Calculated properties

When cubic EuPd3 (space group Pm-3m, cubic) is calculated with r2SCAN meta-GGA, the electric field gradient V_zz at Pd is -10.8 ×10²¹ V/m², the Pd quadrupolar asymmetry parameter η_Q is 0.00, the Pd quadrupolar coupling constant C_Q (absolute value) is 172 MHz and the highest nuclear quadrupole resonance frequency of palladium is 51.6 MHz.